| Crystal | Symmetry | Functional | Result |
|---|---|---|---|
| NiAs-type ScTe | - | LAK | reflectance at 589 nm 14.80 %; refractive index at a wavelength of 589 nm 1.688; absorption index k at 589 nm 0.837; refractive index at a wavelength of 193 nm 1.836; absorption index k at 193 nm 2.382 |
| rhombohedral ordered Mg0.5Zn0.5O | No. 166 | r2SCAN | volume 9.5 Å3/atom |
| CdTiTeO6 | P-31c | r2SCAN | electron effective mass m* 0.91 mₑ |
| monoclinic MnCs4Cl6 | No. 9 | r²SCAN+U+rVV10 | magnetic moment per atom 0.00 μB/atom |
| monoclinic C6H8ClNO2 | No. 14 | r²SCAN+rVV10 | E above hull 212 meV per atom; E_coh 4.64 eV atom⁻¹; volumetric mass density 1.55 g/cc |
| tetragonal Rh5CrMg2B2 | No. 127 | r2SCAN | calculated band-gap energy 0.00 eV |
| orthorhombic NbTaLa2N5 | No. 36 | r2SCAN | small-sphere absorption in water over the 400–700 nm range 5.6 μm²/μm³; small-sphere absorption in water over the 700–1350 nm range 8.5 μm²/μm³ |
| orthorhombic BiSc4Se2 | No. 63 | r2SCAN | DOS at the Fermi level 0.55 per eV per atom |